DFT results

Calculations on strontium bismuth manganese oxide (SrBiMn2O6) (Cm) with r2SCAN+U yield a Fermi-level density of states g(EF) in the presence of SOC of 0.11 per eV per atom.

With DFT (r2SCAN), we obtain for Hf2Sn (I4/mcm) an electronic DOS in a window of about ±0.4 eV centered on the Fermi energy of 0.393 states/eV per atom.

Calculations on copper chromium tantalum sulfide (Cu2Cr3TaS8) (Pmna) with DFT (r2SCAN) yield a valence-band separation Ev1 − Ev2 within the VBM spin channel of 0.00 eV.

Calculations on lanthanum magnesium sulfide (La2MgS3) (P-3m1) with DFT (r2SCAN) yield an average volume per atom of 23.1 Å3/atom.

Calculations on cerium hafnium nitride (CeHf2N4) (Pnma) with DFT (r2SCAN) yield an E_f of -1.78 eV per atom.

Calculations on RhNi3Ag2 intermetallic (Amm2) with DFT-PBEsol yield an average volume per atom of 13.1 Å3/atom.

Calculations on ScNi6Si6 (P6/mmm) with hybrid DFT (HSE06) yield an electronic DOS in a window of about ±0.4 eV centered on the Fermi energy of 0.300 states/eV per atom, a Hill shear modulus of 89.00 GPa, a VRH Young's modulus of 230.1 GPa, an elastic constant C11 of 263.2 GPa, an elastic constant C12 of 134.4 GPa and an elastic constant C13 of 110.8 GPa.

With hybrid DFT (HSE06), we obtain for lithium silver neptunium chloride (Li2AgNpCl8) (P-1) a theoretical VBM–CBM gap of 1.52 eV.

Calculations on BaCaGa2Si2 (P63/mmc) with DFT (r2SCAN) yield an unsigned quadrupole coupling constant (QCC) of Ca of 1.06 MHz, a highest ν_NQR(Ca) of 0.226 MHz, a principal component of the electric field gradient at the gallium site of 3.30 ×10²¹ V/m², a (Vxx − Vyy)/Vzz at the Ga site of 0.00, an unsigned quadrupole coupling constant (QCC) of Ga of 13.6 MHz and a highest ν_NQR(Ga) of 6.82 MHz.

With hybrid DFT (HSE06), we obtain for the (001) surface of RbGd2CuS4 (Cmcm) (ending in half a plane of RbCuS over S, from the bulk band edges) a surface ionisation energy of 5.06 eV.

Calculations on p-type transport in strontium calcium selenide (Sr2CaSe3) (P-3m1) with r2SCAN + spin-orbit coupling yield a thermoelectric power at 300 K and a carrier density of 1e+18 cm⁻³ of 496 uV/K, a thermoelectric power at 300 K and a carrier density of 1e+19 cm⁻³ of 301 uV/K and a thermoelectric power at 300 K and a carrier density of 1e+20 cm⁻³ of 128 uV/K.

With DFT (r2SCAN), we obtain for Sc3CoGa5 (Amm2) a magnetic moment per atom of 0.00 μ_B/atom.

With HSE06 + spin-orbit coupling, we obtain for Re2SbO6 (C2/c) an undoped Seebeck coefficient along the third-best conducting direction at 300 K of 4 uV/K, an undoped Seebeck coefficient along the third-best conducting direction at 600 K of 11 uV/K and an undoped Seebeck coefficient along the third-best conducting direction at 900 K of 15 uV/K.

With HSE06 + spin-orbit coupling, we obtain for holes in CsBF4 (Pnma) (remark: The holes are so heavy that they may hop rather than move in bands, which the calculation assumes) a thermoelectric power at 600 K and a carrier density of 1e+18 cm⁻³ of 875 uV/K, a thermoelectric power at 600 K and a carrier density of 1e+19 cm⁻³ of 676 uV/K, a thermoelectric power at 600 K and a carrier density of 1e+20 cm⁻³ of 478 uV/K and a thermoelectric power at 600 K and a carrier density of 1e+21 cm⁻³ of 280 uV/K.

Calculations on SrSn4Se5 (Immm) with hybrid DFT (HSE06) yield a length of lattice vector a of 4.300 Å, a b lattice parameter of 6.072 Å, a lattice parameter c of 21.54 Å, a mass per unit volume of 5.652 g/cc and a ⟨dNN⟩ of 3.015 Å.

Calculations on NdHBr2 (P63/mmc) with hybrid DFT (HSE06) (remark: 4f levels left out) yield a theoretical direct band gap of 4.63 eV.

With DFT (r2SCAN), we obtain for Nb5W2 intermetallic (I4/mmm) a Nb 4d projected DOS at the Fermi level (states/eV per Nb atom) of 0.97 and a W 5d projected DOS at the Fermi level (states/eV per W atom) of 0.47.

Calculations on conduction electrons in CaCuScSeS2 (Cmcm) with HSE06 + spin-orbit coupling yield a thermoelectric power at 600 K and a carrier density of 1e+18 cm⁻³ of -582 uV/K, a thermoelectric power at 600 K and a carrier density of 1e+19 cm⁻³ of -385 uV/K, a thermoelectric power at 600 K and a carrier density of 1e+20 cm⁻³ of -198 uV/K and a thermoelectric power at 600 K and a carrier density of 1e+21 cm⁻³ of -68 uV/K.

Calculations on MnSi2 (manganese disilicide) (Cmce) with DFT (r2SCAN) yield a maximum local magnetic moment of 1.60 μ_B, a Js of 0.01 T, a magnitude of the spin polarization at the Fermi level of 4 % and an E(lowest non-FM order) − E(FM) of -63 meV per magnetic atom.

Calculations on a zirconium–carbon defect pair (Zr_Al–C_Al) in corundum (aluminum oxide) with hybrid DFT (HSE06) (remark: C_Al–Zr_Al(-4) has rearranged away from the named sites; the host may rearrange around C_Al–Zr_Al(-4)) yield a total magnetic moment in charge state -4 of 0 μ_B.

With r2SCAN+rVV10, we obtain for CuAlTe2 (copper aluminum ditelluride) (I-42d) an average volume per atom of 27.1 Å3/atom.

Calculations on a substitutional sodium impurity at the potassium site (Na_K) in K2P2O5F2 (C2/c) (1 in 8) with DFT (r2SCAN) (remark: doubtful: the cell isn't fully relaxed) yield a substitution energy of 0.41 eV.

Calculations on lanthanum yttrium tin carbide (LaY2SnC) (P4/mmm) with DFT (r2SCAN) yield a principal component of the electric field gradient at the lanthanum site of -32.7 ×10²¹ V/m², a (Vxx − Vyy)/Vzz at the La site of 0.00, an unsigned quadrupole coupling constant (QCC) of La of 163 MHz, a highest ν_NQR(La) of 34.9 MHz, a principal component of the electric field gradient at the yttrium site of -24.8 ×10²¹ V/m² and a (Vxx − Vyy)/Vzz at the Y site of 0.02.

Calculations on Zr5Rh2In4 (Pbam) with DFT (r2SCAN) yield a bulk elastic modulus of 119 GPa.

With r2SCAN+rVV10, we obtain for RbPuGe2Br8 (P-1) a Js of 0.14 T.

Calculations on Ag3NbSe4 (P-43m) with r2SCAN+rVV10 yield an average QTAIM charge of Ag of 0.26 e, an average QTAIM charge of Nb of 1.61 e and an average QTAIM charge of Se of -0.60 e.

Calculations on CdHgZn2Te4 (Cm) (-1% uniaxial strain along [100]) with DD-RSH-CAM yield a theoretical minimum direct band gap of 1.425 eV.

With DFT (r2SCAN), we obtain for Sc5Co4Pt intermetallic (P4/mmm) an elastic constant C11 of 195 GPa, an elastic constant C12 of 65.2 GPa, an elastic constant C13 of 64.0 GPa, an elastic constant C33 of 201 GPa, an elastic constant C44 of 62.0 GPa and an elastic constant C66 of 64.8 GPa.

Calculations on the 119Sn Mössbauer effect in Ba2Pd3CuSn4 intermetallic (P-4m2) with DFT (r2SCAN) yield a ⟨δ⟩ relative to CaSnO3 or SnO2 of 1.96 mm/s.

With DFT (r2SCAN), we obtain for NiGaO3 (P63/mmc) (+1% biaxial strain in the (11-20) plane) an electronic DOS in a window of about ±0.2 eV centered on the Fermi energy of 0.174 states/eV per atom, a spin polarization near the Fermi level of 100 %, a largest single-site spin moment (m_max) of 0.976 μ_B, a strain energy of -2.062 meV per atom and a mean in-plane stress σ∥ (positive = tensile) of -2.462 GPa.

Calculations on the 119Sn Mössbauer effect in copper tin telluride (Cu2SnTe3) (Fdd2) with r2SCAN+rVV10 yield a Sn isomer shift δ (vs. CaSnO3 or SnO2) of 2.21 mm/s, a Sn Mössbauer ΔEQ of 0.78 mm/s, a principal component of the electric field gradient at the tin site of -8.71 ×10²¹ V/m² and a (Vxx − Vyy)/Vzz at the Sn site of 0.73.

With r2SCAN+D3(BJ), we obtain for titanium tin tantalum selenide (TiSnTaSe6) (P3m1) (remark: without LO-TO splitting) a top zone-centre optical mode of 301 cm-1.